{"formula": "Fe2Ge4SeTe5", "sg": "C2/m", "xc": "DFT-PBEsol", "average distance from the Fe site to its 6 nearest neighbors [Å]": 2.694}